DFT results

## Li2InAlSe4 (space group I-4)
r²SCAN results
lowest zone-center optical phonon frequency (negative if imaginary): 72.14 cm-1
mean phonon thermal conductivity κ_ph at a temperature of 300 K: 7.165 W m⁻¹ K⁻¹
lattice thermal conductivity κ_⊥ (normal to c) at 300 K: 6.336 W m⁻¹ K⁻¹
c-axis lattice thermal conductivity at 300 K: 8.822 W m⁻¹ K⁻¹
average κ_L at 300 K (isotopically pure): 7.358 W m⁻¹ K⁻¹

## chalcopyrite MgSiAs2 (space group I-42d)
TPSS results
E_f: -0.34 eV atom⁻¹

## Y10IrSb5 (space group Pmc21)
r²SCAN+rVV10 results
first-neighbor distance r(Y–Ir): 2.76 Å
first-neighbor distance r(Y–Sb): 3.00 Å

## PF3 (space group P63)
r²SCAN+D3(BJ) results
remark: doubtful
hole effective mass (harmonic mean over directions): 7.248 m₀

## YNi4B (space group P6/mmm), (10-10) surface, ending in Y2Ni2 over NiB and, on the other side, ending in NiB over 4 Ni
r²SCAN results
averaged surface energy E_surf: 2.18 J/m2
tensile surface stress averaged over both faces and all in-plane directions: 1.6 N/m

## CaGeBr (space group R-3m)
r²SCAN+rVV10 results
electron effective mass m*: 0.28 m₀

## RbTl2PbBr5 (space group Immm)
r²SCAN+rVV10 results
VBM-referenced center of mass of the occupied Pb 6s partial DOS: -6.66 eV
Pb 6p orbital occupancy per atom: 1.5
Br 4p orbital occupancy per atom: 5.5
VBM-referenced center of mass of the occupied Br 4p partial DOS: -2.04 eV

## Cs2KAuO2 (space group P42/mnm)
r²SCAN+rVV10 results
electron eff. mass (ab plane): 0.71 m₀
m_e* along c: 0.48 m₀

## olivine-type Ca2SiSe4(100) surface, Ca termination above 2 Se
r²SCAN+rVV10 results
change in distance of the outermost Ca atoms from the slab midplane on relaxation: -1.44 Å

## CaCdZn2Se4 (space group Pmm2)
PBEsol results
hole effective mass (harmonic mean over directions): 0.762 m₀

## Nb2AlC/N-terminated diamond (001)
r²SCAN with HSE06 band edges results
remark: this method failed its lab check
Schottky barrier to the conduction band: 3.41 eV
Schottky barrier to the valence band: 1.89 eV

## C8H7ClN2 (space group C2/c)
r²SCAN+rVV10 results
C 2p orbital occupancy per atom: 2.7
VBM-referenced center of mass of the occupied C 2p partial DOS: -5.19 eV
H 1s orbital occupancy per atom: 0.7
VBM-referenced center of mass of the occupied H 1s partial DOS: -5.93 eV
N 2p orbital occupancy per atom: 3.3
VBM-referenced center of mass of the occupied N 2p partial DOS: -4.37 eV